{"compound": "Fe1 Hf2 P2", "space_group": "P63/mmc", "system": "non-spin-polarized", "method": "r2SCAN meta-GGA", "density [g/cc]": 10.26, "cohesive energy Ec [eV atom⁻¹]": 5.83, "N(EF) [per eV per atom]": 0.361}